Within r²SCAN+rVV10, Cs3AuCl2 [Immm] is found to have an energy above hull (E_hull) of 65 meV/atom, an E_coh of 3.06 eV per atom, a density ρ of 4.32 g/cm3 and a ΔH_f (incl. SOC) of -1.581 eV per atom.